| crystal | space group | functional | remark | formation enthalpy [eV atom⁻¹] |
|---|---|---|---|---|
| PtAu5 intermetallic | Cmmm | r²SCAN | - | 0.01 |
| InPbBi | I41md | r²SCAN+rVV10 | - | 0.04 |
| Zr5Fe4Ag intermetallic | P4/mmm | r²SCAN | - | -0.04 |
| AuInPd2 | P4/mmm | GGA-PBEsol | - | -0.39 |
| TiSr2GeO6 | I4_1/amd | r²SCAN | - | -2.97 |
| lithium europium phosphide (Li6Eu2P5) | I4/mmm | r²SCAN | - | -0.97 |
| scandium silver fluoride (Sc2AgF8) | C2/m | mBEEF | doubtful: it includes the strain energy of another functional's geometry | -3.33 |
| Ir3PtGa4 intermetallic | P4/mmm | MACE-MPA-0 (machine-learned potential) | - | -0.42 |
| Sb3Al2P3As2 | Imm2 | LDA | - | 0.05 |
| CoNi2AuAl4 intermetallic | R-3m | r²SCAN | - | -0.50 |
| Cu2Au8Zn3 | Cmmm | r²SCAN | - | -0.06 |
| Pd3PtAg4 intermetallic | C222 | PET-MAD-S 1.6 (machine-learned potential) | - | -0.01 |
| Sr3Ir intermetallic | Pnma | r²SCAN | - | -0.17 |
| calcium tungsten boride (CaW5B18) | P3m1 | r²SCAN | - | -0.15 |
| AlCdMnAgO4 | I-4 | LDA | - | -1.68 |
| LuYSbTe | C2/m | GGA-PBEsol | - | -1.23 |
| scandium zirconium oxide (Sc4ZrO) | C2/c | r²SCAN | - | -1.08 |
| Ba2CaWO6 | C2/m | r²SCAN | - | -3.10 |
| C14H10N2O4W | C2/c | r²SCAN+rVV10 | - | -0.22 |
| rhenium carbide (Re9C) | P-6m2 | r²SCAN | - | -0.01 |
| sodium zinc indium fluoride (Na2ZnInF8) | P2/m | r²SCAN | - | -2.57 |
| silver indium gallium selenide (Ag2InGaSe4) | I-4 | PET-MAD-S 1.6 (machine-learned potential) | - | -0.54 |
| sodium mercury gallium sulfide (NaHg2GaS4) | P1 | PET-OMat-S (machine-learned potential) | - | -0.52 |
| lanthanum copper telluride (La4CuTe3) | P2/c | r²SCAN+rVV10 | - | -1.37 |
| MgLi2GeTe4 | Pmn2_1 | r²SCAN | - | -0.73 |
| V5Au intermetallic | Cmmm | r²SCAN | - | -0.06 |
| calcium nickel silicide (CaNiSi2) | Cmcm | r²SCAN | - | -0.61 |
| indium gallium aluminum oxide (InGa2AlO6) | Pna2_1 | r²SCAN | - | -2.29 |
| Sr5In intermetallic | R32 | MS-B86bl | doubtful: it includes the strain energy of another functional's geometry | 0.00 |
| manganese chromium oxide (Mn5Cr3O16) | Cm | r²SCAN+U | - | -1.85 |
| LaIr2 intermetallic | Fd-3m | r²SCAN+D4 | - | -0.78 |
| calcium palladium silicide (Ca3Pd7Si4) | C2/m | r²SCAN | - | -0.79 |